Formula & Symmetry & Theory & Remark & Result \\
\hline
Mo1 Nb2 W1 & Fm$\bar{3}$m, no. 225 & MS0 & - & unit cell volume 264.7 Å³; number of formula units Z 4 \\
Ca1 In1 Li1 Pt1 & Cmc2$_1$, no. 36 & DFT-r2SCAN & - & cell volume V (Z = 4) 348.0 Å³ \\
B2 Be1 N2 & R$\bar{3}$m, no. 166 & r²SCAN+rVV10 & - & unit cell volume (hexagonal axes) 91.35 Å³; number of atoms in the cell 15 \\
pyrite-type copper diselenide & - & DFT-PBE & - & unit-cell volume (Z = 4) 235.5 Å³; volume per atom 19.63 Å³ \\
As2 Bi1 Te3 Y6 & C2/m, no. 12 & r²SCAN+rVV10 & - & unit-cell volume 668.6 Å³; number of formula units Z 2; volume per atom 27.86 Å³ \\
Hf2Zn3 & Cmcm & DFT-PBEsol & - & cell volume V (Z = 4) 336.7 Å³; volume per atom 16.84 Å³ \\
CaNi4S8 & R-3m & DFT-PBE & not the ground state & unit cell volume (hexagonal axes) 788.0 Å³; number of formula units Z 3 \\
Cs2Te3 & Cmc21 & DFT-PBEsol & - & cell volume (20 atoms) 849.6 Å³ \\
Hf1 In1 Pd2 & Fm$\bar{3}$m, no. 225 & DFT-r2SCAN & - & volume of the conventional unit cell 279.8 Å³; number of formula units Z 4; volume per atom 17.49 Å³ \\
SnPt3Ge2 & P6/mmm & r²SCAN+rVV10 & - & conventional cell volume (Z = 1) 111.9 Å³ \\
Pb6 Se7 Sn1 & I4/mmm, no. 139 & DFT-HSE06 & - & volume of the unit cell 814.7 Å³; number of formula units Z 2; volume per atom 29.10 Å³ \\
Cd2ZnAlSi2As5Se & P1 & HSEsol & - & cell volume 277.7 Å³; number of atoms in the cell 12 \\
Cr6 Mg1 P4 & P$\bar{6}$m2, no. 187 & DFT-r2SCAN & - & unit cell volume (11 atoms) 152.6 Å³ \\
Cd3 Hf1 Rh8 & P3m1, no. 156 & DFT-PBEsol & - & cell volume V (12 atoms) 189.4 Å³; volume per atom 15.78 Å³ \\
Se1 Te1 Zn2 & Pmc2$_1$, no. 26 & Stillinger-Weber (force field) & - & cell volume V 205.0 Å³; number of formula units Z 2 \\
Al1 Sc1 Te3 & Cmc2$_1$, no. 36 & r²SCAN+D3(BJ) & - & volume of the unit cell 626.5 Å³; number of formula units Z 4; volume per atom 31.32 Å³ \\
Pd2CuAu & R3m & DFT-r2SCAN & - & cell volume (hexagonal axes, 12 atoms) 178.3 Å³ \\
Ag1 Al2 Cu2 Pt3 & Pmmm, no. 47 & DFT-PBEsol & - & volume of the unit cell (Z = 1) 111.0 Å³ \\
Br2 Cl2 Ga1 Na1 & Cmcm, no. 63 & r²SCAN+rVV10 & - & unit cell volume 715.2 Å³; number of atoms in the cell 24; volume per atom 29.80 Å³ \\
Ca3NSb & Pm-3m & DFT-PBE & - & volume of the unit cell (5 atoms) 115.8 Å³; volume per atom 23.15 Å³ \\
Si2 Ta1 Zr3 & Fmm2, no. 42 & DFT-r2SCAN & - & volume of the unit cell (24 atoms) 440.5 Å³; volume per atom 18.36 Å³ \\
Au1 Ba2 Br1 I4 & C2/m, no. 12 & DFT-HSE06 & - & unit cell volume (Z = 2) 714.9 Å³; volume per atom 44.68 Å³ \\
Mg1 Pd2 Zn1 & Fm$\bar{3}$m, no. 225 & SevenNet-0 (machine-learned potential) & - & cell volume V 244.0 Å³; number of formula units Z 4; volume per atom 15.25 Å³ \\
Ag2ZnIn2Se4S & Cm & DFT-PBEsol & - & conventional cell volume 509.7 Å³; number of formula units Z 2 \\
CsCl-type ScRu & - & DFT-r2SCAN & - & unit-cell volume (Z = 1) 32.76 Å³ \\
Cu3 In4 Ni5 & P3m1, no. 156 & PET-OMat-S (machine-learned potential) & - & unit cell volume (12 atoms) 171.7 Å³ \\
K2PtAt6 & Fm-3m & r²SCAN+rVV10 & - & volume of the conventional unit cell (Z = 4) 1479 Å³; volume per atom 41.07 Å³ \\
Ag2PbMnF8 & P2/m & r²SCAN+U & - & volume of the conventional unit cell 175.3 Å³; number of atoms in the cell 12 \\
Li1 Se3 Th1 Tl1 & Cmcm, no. 63 & r²SCAN+rVV10 & - & cell volume (Z = 4) 666.2 Å³ \\
As1 K2 Sb1 Zn2 & P$\bar{6}$m2, no. 187 & PBE0 & - & conventional cell volume 176.0 Å³; number of formula units Z 1; volume per atom 29.33 Å³ \\
Al2 B3 N5 & I$\bar{4}$m2, no. 119 & rMS-RPBEl & - & unit-cell volume 153.9 Å³; number of atoms in the cell 20 \\
Sr4TaSbN2O6 & Amm2 & DFT-r2SCAN & - & unit cell volume (28 atoms) 413.4 Å³; volume per atom 14.76 Å³ \\